{"formula": "MoO3 (100) [Pnma] with a HfO2 (100) [P4_2/nmc] overlayer", "xc": "r²SCAN+rVV10", "interface separation energy [J/m2]": 0.70, "shortest interatomic distance across the interface [Å]": 2.21, "dipole potential step across the interface [eV]": -0.76}